Formula; Symmetry; Theory; Result
LiMnCoGe; F-43m, #216; r2SCAN; "volume of the unit cell 190.2 Å³; number of formula units Z 4"
AgGaGeSe₄; I-4, #82; r2SCAN+rVV10; "volume of the unit cell 347.5 Å³; number of formula units Z 2"
ZrTiSiN; R3m, #160; WC; "volume of the unit cell (hexagonal axes) 167.1 Å³; number of formula units Z 3"
Ta₄FeRu₃; I4/mmm, #139; r2SCAN; "volume of the unit cell (16 atoms) 247.2 Å³; volume per atom 15.45 Å³"
MgZn₃S₂Te₂; Amm2, #38; SCAN+rVV10; "volume of the unit cell 388.2 Å³; number of atoms in the cell 16"
AgAuCu₂In₈; P422, #89; PBEsol; "volume of the unit cell 245.5 Å³; number of formula units Z 1; volume per atom 20.46 Å³"
B₆N₅P; Pmm2, #25; r2SCAN; volume of the unit cell (12 atoms) 81.36 Å³
YAu₆Si₂; P4/mmm, #123; r2SCAN; "volume of the unit cell 162.5 Å³; number of atoms in the cell 9"
MgPd₅Hg₂; Cmmm, #65; r2SCAN; "volume of the unit cell (Z = 2) 260.6 Å³; volume per atom 16.29 Å³"
ZrC₅₃; F-43m, #216; r2SCAN; volume of the unit cell (216 atoms) 1287 Å³
Re₂Al; I4/mmm, #139; BEEF-vdW; volume of the unit cell (Z = 2) 86.82 Å³
ErMoO4F; P21/c; r2SCAN; "volume of the unit cell 380.5 Å³; number of formula units Z 4"